First-principles data

PBEsol+DMFT predicts that V2TeSe3 (P-3m1) has a Sommerfeld coefficient γ of 26.550 mJ/(mol K²).